DFT results

According to r²SCAN+rVV10, anti-ThCr2Si2-type La2BiO2 has a total magnetization of 0.00 μB per formula unit. At the N12 level, the calcium titanium bromide CaTiBr5 in C2/c (remark: another spin order may be lower) shows a magnetic moment of 1.00 μB per formula unit. At the r²SCAN+U level, YCrO4 in I41/amd shows a total spin moment of 1.00 μB/formula unit. At the r²SCAN level, AuNi3 in Pm-3m (remark: another spin order may be lower) shows a magnetic moment of 2.1 μB/formula unit. At the r²SCAN+rVV10 level, the lithium tantalum selenide LiTaSe2 in R3m shows a magnetic moment per formula unit of 0.00 μB. At the HSE level, Tl3InTiGeO10 in Pmn21 shows a net magnetic moment per f.u. of 0.00 μ_B. According to HSE, the copper beryllium gallium telluride CuBe2GaTe4 in I-42m has a total spin moment per formula unit of 0.00 μB. According to r²SCANh, trilead diarsenate in C2/c has a magnetic moment per formula unit of 0.00 μB. At the r²SCAN+rVV10 level, gamma-iron(III) oxide-hydroxide in Cmc21 shows a magnetic moment per formula unit of 0.00 μB. According to rev-vdW-DF2, ScBeCF in R-3m has a net moment per formula unit of 0.00 μB. At the SCAN level, the Ti-Mo-Co-Al compound TiMoCo3Al3 in R-3m (remark: another spin order may be lower) shows a total magnetic moment per formula unit of 4.81 μB. At the GGA-PBE level, the Zr-Mn-Au-In compound ZrMnAuIn in P4mm (remark: another spin order may be lower) shows a total magnetization of 2.90 μB per formula unit.